DFT results

compound	space group	method	result
monoclinic Sr2LuTaO6	P21/c, monoclinic	DFT (PBE)	density 7.39 g/cm³; energy above competing phases -39 meV/atom; cohesive energy 6.60 eV/atom
monoclinic Mn2Mo3O11	C2, monoclinic	r²SCAN+U	density 3.07 g/cm³
tetragonal Tl2Se2Br	I4/mmm, tetragonal	r²SCAN+rVV10	density 7.46 g/cm³; energy above competing phases 62 meV/atom; cohesive energy 2.79 eV/atom; states at Fermi level 0.18 per eV per atom
orthorhombic AgClF	Pmmn, orthorhombic	r²SCAN+rVV10	density 4.41 g/cm³; cohesive energy 2.71 eV/atom